{"compound": "B1 iron(II) oxide", "system": "using the r2SCAN+U-optimized structure", "method": "r²SCANh", "computed direct gap Eg^dir [eV]": 2.01}
{"compound": "SrBi2F8", "space_group": "C2/m", "method": "r2SCAN", "closest Bi–F contact distance [Å]": 2.32, "closest Sr–F contact distance [Å]": 2.52}
{"compound": "Li4Cr3(CO3)6", "space_group": "P-1", "method": "r²SCAN+U", "net magnetization [μB/atom]": 0.32}
{"compound": "LaYIn", "space_group": "P63/mmc", "method": "r2SCAN", "average La Bader charge [e]": 0.80, "average Y Bader charge [e]": 1.29, "average In Bader charge [e]": -2.09}
{"compound": "BaAu4ZnIn", "space_group": "I-4m2", "method": "HISS", "computed VBM–CBM gap [eV]": 0.00}
{"compound": "Rb2PtCl6 (rubidium hexachloroplatinate)", "space_group": "Fm-3m", "system": "Pt-site vacancy", "method": "r²SCAN+rVV10 with HSE06 band edges", "unpaired electron count at charge +2": 0.00, "unpaired electron count at charge +1": 1, "unpaired electron count at charge 0": 0.00, "unpaired electron count at charge -1": 1, "unpaired electron count at charge -2": 0.00}
{"compound": "Cu2GeTe3 (copper germanium telluride)", "space_group": "Imm2", "system": "at a temperature of 300 K", "method": "r²SCAN+rVV10", "remark": "metallic, and in good metals electrons carry most of the heat; the lattice part leaves out scattering by electrons, so may be too high", "electron thermal conductivity at 300 K via the Wiedemann–Franz relation (PBEsol including spin–orbit interaction) [W/(m·K)]": 9.8, "κ_lat [W/(m·K)]": 9.8, "isotope-pure lattice thermal conductivity (LTC) [W/(m·K)]": 10, "κL at 100 nm grain size [W/(m·K)]": 4.8, "thermal diffusivity α (lattice only) [mm²/s]": 6.5, "heat capacity at constant volume (Cv) [MJ/(m³ K)]": 1.51, "heat-capacity-weighted anharmonic linewidth-to-frequency ratio in percent": 1.2, "experimental value": "Cu2GeTe3 (phase not stated): thermal conductivity = 13 W/(m K) (sample with excess Te)"}
{"compound": "CaAgScTe3", "space_group": "C2/m", "method": "HSE06", "computed direct gap Eg^dir [eV]": 0.89, "computed SOC-corrected band gap [eV]": 0.57, "computed direct gap Eg,dir with spin-orbit coupling included [eV]": 0.84}